Calculated properties

According to r²SCAN + SOC, B1 indium nitride (remark: The undoped crystal's own electrons and holes change the coefficient by 10 μV/K or more up to 10¹⁹ per cm³ at 600 K and up to 10²⁰ at 900 K, and the second set's often at heavier doping and lower temperature too. Those values, of which some even have their sign reversed, hang on the gap, and on giving electrons and holes the same relaxation time. r2SCAN usually makes a gap too narrow. HSE06 gives these bands a gap of 0.96 eV) has a 300 K conductivity-to-relaxation-time ratio (undoped) of 0.0024 ×10¹⁸ per Ω m s, a 600 K conductivity-to-relaxation-time ratio (undoped) of 0.31 ×10¹⁸ per Ω m s and a 900 K conductivity-to-relaxation-time ratio (undoped) of 1.7 ×10¹⁸ per Ω m s.
At the HSE level, Hf₂InN [R3m] shows a V/N of 16.8 Å³/atom.
At the r²SCAN+rVV10 level, MnIn₂SeS₃ [P1] (for T = 300 K) shows an a-axis lattice thermal conductivity of 4.4 W/(m K), a lattice thermal conductivity along the b axis of 4.7 W/(m K) and a lattice thermal conductivity κ_l in the c direction of 6.2 W/(m K).
At the r²SCAN+rVV10 level, InSbS [C2/m] (remark: without LO-TO splitting) shows a maximum zone-center phonon frequency (no LO-TO splitting) of 280 cm-1.
According to r²SCAN, ZrNb₂Ru [Immm] has an interband imaginary permittivity ε″ at 3 eV of 23 and an interband imaginary permittivity ε″ at 5 eV of 15.
At the r²SCAN level, Zr4InC3 [P63/mmc] shows a 4d-projected electron count per Zr site in the occupied bands of 2.8, a 5s-projected electron count per In site in the occupied bands of 1.2, a barycentre of the filled part of the In 5s band referenced to the Fermi energy of -5.20 eV, a 5p-projected electron count per In site in the occupied bands of 2.2, a barycentre of the filled part of the In 5p band referenced to the Fermi energy of -2.19 eV and a 2p-projected electron count per C site in the occupied bands of 3.3.
According to r²SCAN, SmPS [Pnma] (remark: 4f levels left out) has a band gap pressure coefficient of 19.3 meV/GPa, a calculated band-gap deformation potential dE_g/d ln V of -1.61 eV, a calculated volume deformation potential of the minimum direct band gap of 1.23 eV and a B of 83.4 GPa.
At the r²SCAN+U level, CuMg₁₄NiO₁₆ [Pmmm] shows an unsigned quadrupole coupling constant (QCC) of Ni of 13.0 MHz and a highest nuclear quadrupole resonance frequency of nickel of 6.56 MHz.